First-principles data

| Formula | Symmetry | Functional | Intensity reflection coefficient at 450 nm [%] | Intensity reflection coefficient at 550 nm [%] | Intensity reflection coefficient at 633 nm [%] | Intensity reflection coefficient at 650 nm [%] |
|---|---|---|---|---|---|---|
| ScMg3In4 intermetallic | I4/mmm | r²SCAN | 70 | 72 | 71 | 71 |
| Ge3PTe4Y8 | R-3m | r2SCAN+rVV10 | 33 | 35 | 38 | 38 |
| Mg2Ag8Ga intermetallic | C2/m | r²SCAN | 68 | 74 | 84 | 85 |
| Sr2NiIn2Sn4 intermetallic | I4/mmm | r²SCAN | 65 | 69 | 71 | 71 |
| RuIrGa2 intermetallic | P4/mmm | r²SCAN | 43 | 40 | 35 | 34 |
| Au2Ga2Sn intermetallic | P6_3/mmc | r²SCAN | 77 | 76 | 74 | 73 |
| MgPd5Sb (magnesium palladium antimonide) | P4/mmm | r²SCAN | 61 | 60 | 63 | 64 |
| Sr2Ni4AlGe3 (strontium nickel aluminum germanide) | P-4m2 | r²SCAN | 41 | 56 | 62 | 62 |